Im$\bar{3}$m W(100) covered by Fm$\bar{3}$m ErAs(100), coincidence cell 2; r2SCAN+rVV10; work of separation 2.69 J/m²; shortest distance across 2.56 Å; contact potential -0.391 eV
InGa3P3Sb in P3m1; HSEsol+SOC (remark: doubtful: so small a gap may close between the k-points); calculated band gap 0.10 eV
tetragonal PtS, Cd$_\text{Pt}$, 1 out of 16; r2SCAN; substitution energy 0.14 eV
rhombohedral KZn4P3 in R-3m; r2SCAN; energy above hull 0.0 meV/atom; cohesive energy 2.52 eV/atom; density 4.10 g/cm³
Nb(110) on HfO2(100) (polar orthorhombic hafnia structure); r2SCAN+rVV10 (remark: this method failed a lab check: a work of adhesion's change between two substrates); work of separation 2.34 J/m²; work of adhesion (at most twice the metal's surface energy) 2.34 J/m²; contact angle 93.3 degrees
Ag$_3$F$_3$I in C2/m; r2SCAN; mean Bader charge (Ag) 0.77 e; mean Bader charge (I) -0.10 e; mean Bader charge (F) -0.73 e
gallium aluminum nitride (GaAl$_3$N$_4$) in Cm, Mg$_\text{Ga}$; DD-RSH-CAM (remark: further charges may be stable); transition level above valence band (0/-1) 1.18 eV; transition level below conduction band (0/-1) 4.47 eV
Zn2Ga8Sn in Cmmm; r2SCAN; plasma frequency 6.13 eV; rms Fermi velocity 9.09 ×10⁵ m/s; resistivity times mean free path 12.6 ×10⁻¹⁶ Ω m²; lowest plasma frequency 5.76 eV; highest plasma frequency 6.52 eV; resistivity times mean free path along best axis 10.7 ×10⁻¹⁶ Ω m²
O$_7$Rb$_2$Se$_2$ in C2/c; r2SCAN; gap slope with pressure 42.8 meV/GPa; calculated gap slope with log volume -0.95 eV; calculated least direct gap slope with log volume -1.21 eV; hydrostatic bulk modulus 22.1 GPa
NiIr3 in C2/m, 193Ir Mössbauer spectrum; r2SCAN; mean isomer shift against Ir metal 0.36 mm/s
hafnium cadmium aluminum nitride (Hf$_8$Cd$_2$Al$_2$N$_5$) in P3m1; PBEsol; volume 15.0 Å³ per atom
Br$_2$Cl$_2$CrRb$_2$ in Cmce; HSE06; sizes of the largest moments within atomic spheres (Cr) 3.47 μB